Simulation summary

With GGA-PBEsol, we obtain for HgMg5Se4Te2 (P3m1, trigonal) a volume of the unit cell (Z = 1) of 346.1 Å³.
With PET-OMAD-S (machine-learned potential), we obtain for Ba2GaSn6 (Fm-3m) a volume of the unit cell of 1071 Å³ and a number of atoms in the cell of 36.
With r2SCAN+U, we obtain for KCuNiF6 (P4/nmm, tetragonal) a volume of the unit cell of 232.7 Å³ and a number of atoms in the cell of 18.
With GGA-PBEsol, we obtain for MnFeNi2 (R3m) (remark: doubtful) a volume of the unit cell (hexagonal axes) of 123.6 Å³, a number of atoms in the cell of 12 and a volume per atom of 10.30 Å³.